| compound | symmetry | case | method | remark | result |
|---|---|---|---|---|---|
| AuAg | #187 | - | PBEsol | - | entropy (298.15 K) 89.28 J/(mol K) |
| Zr$_{8}$Fe$_{3}$Pt | #21 | - | PBEsol+DMFT | - | linear specific heat coefficient γ 33.49 mJ/(mol K²) |
| Ba$_{2}$AlRuO$_{6}$ | #225 | - | r2SCAN | - | phonon contribution to the entropy (T = 50 K) 10 J/(mol K); phonon contribution to the entropy (T = 100 K) 43 J/(mol K); phonon contribution to the entropy (T = 200 K) 127 J/(mol K); phonon contribution to the entropy (T = 298 K) 199 J/(mol K); phonon contribution to the entropy (T = 600 K) 353 J/(mol K); phonon contribution to the entropy (T = 1000 K) 476 J/(mol K) |
| Mg2Pd5Pt4 | P-1 | - | r2SCAN | - | energy above hull (E$_{hull}$) 33 meV per atom; cohesive energy (E$_{coh}$) 4.64 eV per atom; DOS at E$_{F}$ 0.97 per eV per atom; unenhanced Sommerfeld coefficient γ 25.2 mJ/(mol K²); ρ 13.51 g/cm3; ΔE$_{f}$ with SOC -0.393 eV per atom |
| HfCoAl$_{4}$ | #51 | - | r2SCAN | - | energy above hull (E$_{hull}$) 124 meV per atom; cohesive energy (E$_{coh}$) 4.59 eV per atom; DOS at E$_{F}$ 0.57 per eV per atom; unenhanced Sommerfeld coefficient γ 8.04 mJ/(mol K²); ρ 6.17 g/cm3; ΔE$_{f}$ with SOC -0.349 eV per atom |
| WMoSi$_{3}$C$_{5}$ | #160 | - | PBEsol+DMFT | - | linear specific heat coefficient γ 7.19 mJ/(mol K²) |
| MnCoS$_{2}$ | #115 | - | PBEsol+DMFT | - | linear specific heat coefficient γ 12.012 mJ/(mol K²) |
| Ti2Au3Ag | P4mm | on the lattice of Sc2Au3Ag | PBEsol+DMFT | - | linear specific heat coefficient γ 19.350 mJ/(mol K²) |
| Sr2Cu(OH)6 | P21/c | - | r2SCAN | - | heat capacity at 50 K and constant volume 40 J/(mol K); heat capacity at 100 K and constant volume 104 J/(mol K); heat capacity at 200 K and constant volume 182 J/(mol K); heat capacity at 298 K and constant volume 225 J/(mol K); heat capacity at 600 K and constant volume 286 J/(mol K); heat capacity at 1000 K and constant volume 316 J/(mol K) |
| YAuGa$_{3}$ | #119 | - | r2SCAN | - | energy above hull (E$_{hull}$) 19 meV per atom; cohesive energy (E$_{coh}$) 3.81 eV per atom; DOS at E$_{F}$ 0.18 per eV per atom; unenhanced Sommerfeld coefficient γ 2.10 mJ/(mol K²); ρ 8.71 g/cm3; ΔE$_{f}$ with SOC -0.608 eV per atom |
| SnSiO$_{3}$ | #13 | - | r2SCAN | - | phonon contribution to the entropy (T = 50 K) 11.0 J/(mol K); phonon contribution to the entropy (T = 100 K) 31.5 J/(mol K); phonon contribution to the entropy (T = 200 K) 69.5 J/(mol K); phonon contribution to the entropy (T = 298 K) 101.0 J/(mol K); phonon contribution to the entropy (T = 600 K) 171.0 J/(mol K); phonon contribution to the entropy (T = 1000 K) 229.5 J/(mol K) |
| amorphous Ge–Te–S (30 at.% Ge, 21 at.% Te and 49 at.% S) | - | - | r²SCAN+rVV10 | a learned potential made the glass | vibrational entropy S$_{vib}$ at 300 K 4.22 k_B per atom; E$_{ZPE}$ 36.5 meV per atom |
| Lu3Ni2Au | P4/mmm | - | PBEsol+DMFT | - | linear specific heat coefficient γ 10.374 mJ/(mol K²) |
| ScZr$_{3}$C$_{4}$ | #13 | - | r2SCAN | - | energy above hull (E$_{hull}$) 53 meV per atom; cohesive energy (E$_{coh}$) 7.29 eV per atom; DOS at E$_{F}$ 0.29 per eV per atom; unenhanced Sommerfeld coefficient γ 5.44 mJ/(mol K²); ρ 5.86 g/cm3 |
| TiRhAs | #216 | - | PET-OMAD-S (machine-learned potential) | - | min. optical phonon freq. at Γ (imag. as negative) 213.0 1/cm; mean linear expansion coefficient α at 300 K 7.385 ppm/°C; macroscopic Grüneisen parameter at 300 K 1.604; C$_{p}$(300 K) 69.78 J/(mol K); entropy (298.15 K) 86.76 J/(mol K) |
| tetragonal Zr$_{2}$Cu | - | - | r2SCAN | - | energy above hull (E$_{hull}$) 0.0 meV per atom; cohesive energy (E$_{coh}$) 5.22 eV per atom; DOS at E$_{F}$ 0.53 per eV per atom; unenhanced Sommerfeld coefficient γ 3.78 mJ/(mol K²); ρ 7.05 g/cm3 |